First-principles data

C2NbZr in R-3m was studied in PBEsol, where its net magnetic moment equals 0.00 μB/formula unit.
Within PBE, Eu3FeO in Pm-3m (remark: another spin order may be lower) is found to have a magnetic moment per formula unit of 23.53 μB.